First-principles data

The (201) surface of CrGa₁₅Bi₈P₈ (C2) was studied in r²SCAN+rVV10, where its surface energy equals 0.72 J/m².

Ag₂TeCl₆ (R-3) was studied in r²SCAN+rVV10, where its volume equals 24.9 Å³ per atom.

AgZn8Ga2 (C2/m) was studied in r²SCAN, where its formation energy equals 0.10 eV per atom.

Within r²SCAN+U+rVV10, Na₂HgMnBr₆ (R3) is found to have a mean Bader basin volume (Na) of 9.5 Å³, a mean Bader basin volume (Hg) of 21.6 Å³, a mean Bader basin volume (Mn) of 12.5 Å³ and a mean Bader basin volume (Br) of 37.2 Å³.

Within r²SCAN+U, the (11-20) surface of Ca₄Fe₁₄O₂₅ (R32) (remark: may be polar) is found to have a surface energy of 1.20 J/m².

tetragonal tin monoxide (001) with an inverse perovskite Ti₃InN (100) overlayer was studied in r²SCAN+rVV10 (remark: this method failed a lab check: work of separation), where its work of separation equals 0.98 J/m².

Within r²SCAN+U+rVV10 shifted to the HSE06 gap, Mg3CrBr8 (C2/m) is found to have a calculated onset above band gap of 0.05 eV, an onset of direct absorption at 10 per μm of 6.01 eV, a direct absorption at 589 nm of 0.00 per μm and an efficiency of an ideal solar cell 0.5 μm thick by direct absorption of 3.9 %.

Cd₄Zn₂Se₅Te (Cm) was studied in Stillinger-Weber (force field), where its volume equals 27.0 Å³ per atom.